Computed values

Task: estimate the r2SCAN+rVV10 result for hexagonal Na2LiP (P6_3/mmc, hexagonal).
Answer: unit cell volume 158.4 Å³ and number of formula units Z 2

Q: What does r2SCAN give for orthorhombic HfB2O5 (Pnnm, orthorhombic)?
A: The unit cell volume is 193.4 Å³ and the number of atoms in the cell is 16.

Task: estimate the PET-OMat-S (machine-learned potential) result for rhombohedral CuFeC2O6 (R-3, rhombohedral).
Answer: unit cell volume (hexagonal axes) 295.1 Å³ and number of atoms in the cell 30

Task: estimate the PBE result for rhombohedral Mg3ZnO4 (R-3m, rhombohedral).
Answer: unit cell volume (hexagonal axes) 237.2 Å³ and number of atoms in the cell 24

Q: What does r2SCAN give for orthorhombic Al2Sc2InGa2N7 (Imm2, orthorhombic)?
A: The unit cell volume is 286.2 Å³ and the number of atoms in the cell is 28.

Q: What does r2SCAN give for monoclinic Zr4Pt4Si3Ge (Pm, monoclinic)?
A: The unit cell volume (12 atoms) is 198.7 Å³ and the volume per atom is 16.56 Å³.

Task: estimate the MACE-MPA-0 (machine-learned potential) result for MgZnS2 (P3m1).
Answer: unit cell volume (4 atoms) 86.79 Å³

Task: estimate the r2SCAN result for Ta4WCN4 (C2).
Answer: unit cell volume (Z = 2) 214.4 Å³

Q: What does EAM (force field) give for tetragonal TaPt6Al (P4/mmm, tetragonal)?
A: The unit cell volume is 123.3 Å³ and the number of formula units Z is 1.

Task: estimate the r2SCANh result for LaScO3 (P63/mmc).
Answer: unit cell volume (10 atoms) 150.2 Å³

Q: What does r2SCAN give for Y2Co3Si5 (C2/c)?
A: The unit cell volume (40 atoms) is 585.2 Å³.

Task: estimate the SevenNet-l3i5+D3(BJ) (machine-learned potential) result for triclinic Mg3CdZn2O6 (P1, triclinic).
Answer: unit cell volume (Z = 1) 152.6 Å³ and volume per atom 12.72 Å³

Q: What does MACE-MPA-0 (machine-learned potential) give for B4P2AsSb (Cm)?
A: The unit cell volume (Z = 2) is 221.7 Å³.

Q: What does PET-MAD-S 1.6 (machine-learned potential) give for rhombohedral In2CS (R-3m, rhombohedral)?
A: The unit cell volume (hexagonal axes) is 201.7 Å³, the number of formula units Z is 3 and the volume per atom is 16.81 Å³.

Task: estimate the r2SCAN+D3(BJ) result for trigonal MgZnTe2 (P3m1, trigonal).
Answer: unit cell volume 121.9 Å³, number of formula units Z 1 and volume per atom 30.47 Å³

Q: What does PBEsol give for orthorhombic Fe2Co3PdNi2 (Pmmm, orthorhombic)?
A: The unit cell volume is 89.38 Å³ and the number of formula units Z is 1.

Task: estimate the PBEsol result for monoclinic Cs3AlO3 (P2_1/c, monoclinic).
Answer: unit cell volume (Z = 4) 648.0 Å³

Task: estimate the r2SCAN result for tetragonal ScZr8 (I4/mmm, tetragonal).
Answer: unit cell volume (18 atoms) 421.0 Å³

Q: What does r2SCAN give for YIrS3 (Pnma)?
A: The unit cell volume is 366.2 Å³, the number of formula units Z is 4 and the volume per atom is 18.31 Å³.

Task: estimate the MACE-MPA-0+D3(BJ) (machine-learned potential) result for orthorhombic Ag2HgSnS2Se2 (Fmm2, orthorhombic).
Answer: unit cell volume 835.8 Å³, number of atoms in the cell 32 and volume per atom 26.12 Å³

Q: What does optB88-vdW give for monoclinic barium calcium tungstate (C2/m, monoclinic)?
A: The unit cell volume (Z = 2) is 301.9 Å³ and the volume per atom is 15.09 Å³.

Q: What does PBE give for KBaI3 (Pnma)?
A: The unit cell volume (20 atoms) is 1022 Å³.

Q: What does r2SCAN give for triclinic Ga11O15N (P1, triclinic)?
A: The unit cell volume is 279.2 Å³ and the number of atoms in the cell is 27.

Task: estimate the r2SCAN result for tetragonal potassium hexafluoroniobate (P4_2/mcm, tetragonal).
Answer: unit cell volume (Z = 2) 267.8 Å³